Computed values

Calculations on RbIn$_2$MoF$_8$ in C2/m with r2SCAN+U yield a magnetic moment of 0.2 μ_B/atom.
Calculations on Ca$_4$TiN$_4$ in Cmcm with r²SCAN yield a magnetic moment of 0.0 μ_B/atom.
With r²SCAN, we obtain for Hf$_3$MoN$_4$ in Pm-3m a magnetic moment of 0.2 μ_B/atom.
With r²SCAN, we obtain for Mg3Fe4Pd6ZnAl6 in Pmmm a magnetic moment of 0.0 μ_B/atom.
With r²SCAN, we obtain for sodium cerate in C2/m a magnetic moment of 0.0 μ_B/atom.
Calculations on Ba$_2$FeIr$_4$Ge$_3$ in P-4m2 with LDA yield a magnetic moment of 0.4 μ_B/atom.
With r2SCAN+rVV10, we obtain for ZrPdSn in F-43m a magnetic moment of 0.0 μ_B/atom.
Calculations on Ag2CrF6 in P42/mnm with r2SCAN+U yield a magnetic moment of 0.2 μ_B/atom.
Calculations on LiMnP$_2$O$_7$ in P2$_1$ with r2SCAN+U yield a magnetic moment of 0.4 μ_B/atom.
With r2SCAN+rVV10, we obtain for chalcopyrite lithium indium telluride in I-42d a magnetic moment of 0.0 μ_B/atom.
Calculations on Ni$_5$RhSe$_8$ in F-43m with r²SCAN yield a magnetic moment of 0.0 μ_B/atom.
With r²SCAN, we obtain for YFeCd$_5$ in P4/mmm ((110) plane strained biaxially by +1.6%, remaining dimensions unchanged) (remark: not the ground state) a magnetic moment of 0.0 μ_B/atom.
Calculations on NiFeHfO$_5$ in Pbam with r2SCAN+U yield a magnetic moment of 0.0 μ_B/atom.
Calculations on BaIrPtO$_6$ in P312 (biaxially strained by +0.5% in the (0001) plane) with LDA yield a magnetic moment of 0.1 μ_B/atom.
With r²SCAN, we obtain for Gd7Cu16ZnO32 in P2 (remark: the magnetic order is undecided) a magnetic moment of 1.0 μ_B/atom.
With r²SCAN, we obtain for Na$_2$LiNb$_2$O$_6$ in C2/m a magnetic moment of 0.0 μ_B/atom.